{"compound": "grattarolaite (Fe₃O₃(PO₄))", "method": "r2SCAN+U", "magnetic moment [μB/formula unit]": 0.00}
{"compound": "AlB₃N₄", "space_group": "#215", "method": "DFT (r2SCAN)", "total spin moment [μB/formula unit]": 0.00}